At the DFT (r2SCAN) level, Li2 O9 Pt2 Ti2 [P-3c1] shows a heat of formation of -2.04 eV per atom.

At the r2SCAN+rVV10 level, the Ga1 Mn1 Ru1 Ti1(111) surface [F-43m] shows an E_surf of 2.19 J/m2.

According to DFT (r2SCAN), Ca1 Ga2 Ge2 [P-3m1] has a size of the Ga NMR quadrupolar coupling C_Q of 13.2 MHz, a highest nuclear quadrupole resonance frequency of gallium of 6.59 MHz, an electric field gradient V_zz at Ge of -1.77 ×10²¹ V/m², an EFG asymmetry (Ge) of 0.00, a size of the Ge NMR quadrupolar coupling C_Q of 8.40 MHz and a highest nuclear quadrupole resonance frequency of germanium of 1.40 MHz.

At the DFT (r2SCAN) level, C1 Se1 Ti3 [Cmcm] shows a Ti 3d PDOS at E_F (states/eV/Ti atom) of 0.62, a C 2p PDOS at E_F (states/eV/C atom) of 0.057 and a Se 4p PDOS at E_F (states/eV/Se atom) of 0.071.